Simulation summary

| crystal | space group | method | result |
|---|---|---|---|
| In2CuO4 | I4/mmm | PBEsol | unit-cell volume (14 atoms) 159.9 Å³ |
| Al4CN2Se | No. 121 | B3LYP | cell volume V 213.5 Å³; number of formula units Z 2; volume per atom 13.35 Å³ |
| Hf9W4Se | No. 194 | r2SCAN | unit-cell volume (28 atoms) 569.0 Å³; volume per atom 20.32 Å³ |
| EuCdGeS4 | No. 40 | r2SCAN | conventional cell volume 674.0 Å³; number of atoms in the cell 28 |